Computed values

| Formula | Space group | Functional | Result |
|---|---|---|---|
| Co3 Ti2 Zr1 | #123 | r2SCAN | volume of the conventional unit cell (Z = 1) 85.98 Å³ |
| Be1 Hg3 Se1 Te3 | #38 | r2SCAN | unit cell volume 488.1 Å³; number of atoms in the cell 16 |
| F8 In1 Na5 | #166 | PBEsol | unit cell volume (hexagonal axes, Z = 3) 630.1 Å³ |
| Cd1 Hg1 O3 Zn1 | #12 | PBEsol | volume of the conventional unit cell (Z = 4) 316.7 Å³ |
| In2PAs | P-4m2 | PBEsol | conventional cell volume 106.5 Å³; number of formula units Z 1 |
| Ag2 Cs1 F7 | #26 | r2SCAN | volume of the conventional unit cell (20 atoms) 359.4 Å³ |
| Br1 Cl1 Fe1 | #17 | r2SCAN | unit cell volume 170.5 Å³; number of formula units Z 2 |
| Br1 Ca1 H1 S1 | #186 | HSE06 | unit-cell volume (8 atoms) 215.4 Å³ |